monoclinic lithium barium aluminum sulfide (LiBa$_{2}$AlS$_{4}$) in P2$_{1}$/m, hole transport; r2SCAN with spin–orbit coupling; maximum PF/τ at 300 K 10 ×10¹⁰ W/(m K² s); maximum PF/τ at 600 K 20 ×10¹⁰ W/(m K² s); maximum PF/τ at 900 K 29 ×10¹⁰ W/(m K² s)